First-principles data

Calculations on AsCl3 (R-3, No. 148) (under 6 GPa pressure) with HSE06+D3 yield a computed VBM–CBM gap of 4.18 eV.

Calculations on Mg3ZnSe2Te2 (R3m, No. 160) with DFT-HSE06 yield a computed VBM–CBM gap of 2.23 eV.

Calculations on Ra2BiIrO6 (Fm-3m, No. 225) with DFT-HSE06 yield a computed VBM–CBM gap of 1.17 eV.

Calculations on GeBSe4 (I41/a, No. 88) with r2SCAN+rVV10 yield a computed VBM–CBM gap of 0.00 eV.